DFT results

| compound | space group | method | remark | result |
|---|---|---|---|---|
| cubic LiZrPdAl | #215 | DFT (PBEsol) | - | unit cell volume (Z = 4) 252.6 Å³ |
| tetragonal CsCd2GaSe4 | #121 | DFT (PBEsol) | doubtful: a reported test of magnetic order or of stability may not show what is said of it | unit cell volume (16 atoms) 460.7 Å³ |
| rhombohedral CdZnTe2 | #160 | PET-OMat-S (machine-learned potential) | - | unit cell volume (hexagonal axes) 394.7 Å³; number of formula units Z 3 |
| trigonal GaAlB2N4 | #156 | PBE+D3(BJ) | - | unit cell volume 153.3 Å³; number of atoms in the cell 16; volume per atom 9.580 Å³ |
| trigonal GeSn2 | #164 | GFN1-xTB (tight binding) | - | unit cell volume 180.9 Å³; number of formula units Z 2 |
| trigonal BaSrCaMgSn2O8 | #156 | MACE-MPA-0 (machine-learned potential) | - | unit cell volume 217.9 Å³; number of atoms in the cell 14 |
| monoclinic Na2MgZrS4 | #10 | MS0 | - | unit cell volume 160.2 Å³; number of formula units Z 1 |
| monoclinic Hf2ZrSe5S | #8 | DFT (PBEsol) | - | unit cell volume (Z = 2) 433.1 Å³; volume per atom 24.06 Å³ |